Computed values

KYCoCl6 [P312]; LDA (remark: another spin order may be lower); magnetic moment 3.00 μB/formula unit
ilmenite-type MnTiO3; GGA-PBE; magnetic moment 0.00 μB/formula unit
Mo2Pd [P2_1/m]; GGA-PBEsol; magnetic moment 0.00 μB/formula unit
Ba4Pb3CrO12 [P2/m]; r²SCAN (remark: another spin order may be lower); magnetic moment 1.96 μB/formula unit
MgFeO3 [R-3]; HSE (remark: other calculations of this phase find no net moment); magnetic moment 2.0 μB/formula unit
La7Nb24VO72 [P1]; r²SCAN (remark: the magnetic order is undecided); magnetic moment 2.00 μB/formula unit
EuTaW4B4 [P4/m]; r²SCAN; magnetic moment 0.00 μB/formula unit
TiTc2 [I4/mmm]; r²SCAN; magnetic moment 0.00 μB/formula unit
Ag2GaCrO4 [P2/m]; r²SCAN+U; magnetic moment 0.00 μB/formula unit
AgTaS3 [Cmcm]; HSE; magnetic moment 0.00 μB/formula unit
La2Pd2O5 [P42/m]; r²SCAN; magnetic moment 0.00 μB/formula unit
Cu2HfRuS5 [I-4]; r²SCAN+rVV10; magnetic moment 0.00 μB/formula unit
NiAs-type RhBi; r²SCAN; magnetic moment 0.00 μB/formula unit
Pd2Fe7 [P-31m]; r²SCAN (remark: another spin order may be lower); magnetic moment 21.24 μB/formula unit
ThTe2Br2 [P-1]; rev-vdW-DF2; magnetic moment 0.00 μB/formula unit
LaTh2Ru3 [P2/c]; r²SCAN; magnetic moment 0.00 μB/formula unit
FeRhAs [Pnma]; GGA-PBE; magnetic moment 2.21 μB/formula unit
Pb2SeS [R-3m]; r²SCAN+rVV10; magnetic moment 0.00 μB/formula unit
AgCu2O4 [C2/m]; r²SCANh; magnetic moment 0.00 μB/formula unit
CsRbFe4O8 [R3]; r²SCAN; magnetic moment 2.00 μB/formula unit
Ni4Ag3 [I4/mmm]; GGA-PBEsol (remark: another spin order may be lower); magnetic moment 2.06 μB/formula unit
Ni3Pd [R-3m]; r²SCAN+rVV10; magnetic moment 2.63 μB/formula unit
La4CoBi2 [I4/mmm]; r²SCAN+rVV10; magnetic moment 0.00 μB/formula unit
CsTiOSe [Pmm2]; r²SCAN (remark: another spin order may be lower); magnetic moment 1.00 μB/formula unit